{"formula": "SnAg3", "sg": "I4/mmm, No. 139", "xc": "r2SCAN meta-GGA", "phonon energy at 50% accumulation of the 77 K electrical resistivity [meV]": 8.5}